{"compound": "La6RuRh2Pt", "space_group": "R3", "method": "r2SCAN meta-GGA", "Fermi-level DOS projected onto La 5d orbitals (per eV per La atom)": 0.49, "Fermi-level DOS projected onto La 4f orbitals (per eV per La atom)": 0.051, "Fermi-level DOS projected onto Ru 4d orbitals (per eV per Ru atom)": 0.18, "Fermi-level DOS projected onto Rh 4d orbitals (per eV per Rh atom)": 0.13, "Fermi-level DOS projected onto Pt 5d orbitals (per eV per Pt atom)": 0.073}
{"compound": "monoclinic K₂AsS₃", "space_group": "C2/m", "method": "an optimally tuned hybrid (PBE-based, with a spin-orbit correction)", "computed difference between the minimum direct gap and the fundamental gap with the optimally tuned hybrid functional [eV]": 0.08}
{"compound": "delta-Ni₃Ta", "method": "r2SCAN meta-GGA", "shear modulus G [GPa]": 90, "elastic modulus (E) [GPa]": 241}
{"compound": "monoclinic VInO₄", "space_group": "C2/m", "method": "r2SCAN shifted to the HSE06 gap", "n (λ = 589 nm, E at 37° to a)": 1.98, "refractive index n along [010] at λ = 589 nm": 2.05, "n(589 nm) at 52° from c": 2.09}